## Ti6GeSb (space group C2/m), 2 + 2 superlattice
HSE06 results
calculated energy band gap: 0.00 eV

## L12 Ni3Ge
r²SCAN results
ħω_p (intraband, unscreened): 1.94 eV
lowest plasmon energy: 18.88 eV
plasmonic FOM (−Re ε/Im ε) at 633 nm: 0.62
opaque-surface solar absorptance α_sol: 33 %
fraction of daylight transmitted by a 10-nm-thick film: 19 %
interband ε2 averaged over 800–2500 nm: 59